Computed values

compound & symmetry & theory & remark & mean lattice thermal conductivity at 300 K [W/(m K)] & lattice thermal conductivity across the c axis at 300 K [W/(m K)] & lattice thermal conductivity along the c axis at 300 K [W/(m K)] & mean lattice thermal conductivity at 300 K with a single isotope of each element [W/(m K)] \\
\hline
silicon phosphide & P-3m1 & PET-OMat-S+D3(BJ) (machine-learned potential) & - & 61.02 & 88.53 & 6.006 & 62.59 \\
ordered LiMg$_{0.5}$Zn$_{0.5}$As & P-4m2 & r2SCAN & - & 5.379 & 5.816 & 4.503 & 5.575 \\
ordered MgSe$_{0.5}$Te$_{0.5}$ & R-3m & r2SCAN & doubtful & 2.588 & 2.490 & 2.784 & 2.619 \\